| Formula | Space group | lab value | Functional | Result |
|---|---|---|---|---|
| CaZn2CoTe4 | P-1 | - | DFT-r2SCAN | density 5.41 g/cm³; energy above competing phases 97 meV/atom; cohesive energy 3.05 eV/atom |
| ThTl3 | Pm-3m, No. 221 | density = 13.11 g/cm³ (L12, 298 K, X-ray powder diffraction) | DFT-r2SCAN | density 12.66 g/cm³; energy above competing phases -62 meV/atom; cohesive energy 3.28 eV/atom; states at Fermi level 0.62 per eV per atom |
| TeBr | C2/m, No. 12 | - | rev-vdW-DF2 | density 5.24 g/cm³; energy above competing phases 7 meV/atom |
| NbNiAg | P63/mmc | - | DFT-r2SCAN | density 9.666 g/cm³; mean distance to the nearest neighbour 2.580 Å; lattice constant a 4.399 Å; lattice constant c 5.320 Å; mean distance from the Ni site to its 11 nearest neighbours 2.740 Å |
| Ba3Au2Hg2As4 | P-3m1, No. 164 | - | DFT-r2SCAN | density 8.204 g/cm³; mean distance to the nearest neighbour 2.874 Å; lattice constant a 4.577 Å; lattice constant c 16.81 Å; mean distance from the Hg site to its 4 nearest neighbours 2.778 Å |
| V17S32 | C2/m, No. 12 | - | DFT-PBEsol | density 4.00 g/cm³; energy above competing phases 28 meV/atom; states at Fermi level 0.55 per eV per atom |
| MgWRuOs | F-43m | - | DFT-r2SCAN | density 14.17 g/cm³; cohesive energy 6.14 eV/atom; states at Fermi level 0.121 per eV per atom |
| NdSm2Ta3O12 | C2/c | - | DFT-r2SCAN | density 8.36 g/cm³; energy above competing phases 5 meV/atom |